Compound; Case; Functional; Remark; Metastable (+3/+4) level relative to the valence band maximum [eV]
monoclinic HfO₂; silicon dopant on a hafnium site complexed with a sulfur dopant on an oxygen site; r²SCAN; "S_O–Si_Hf(+4) has rearranged away from the named sites; a level of S_O–Si_Hf may be missing"; 2.36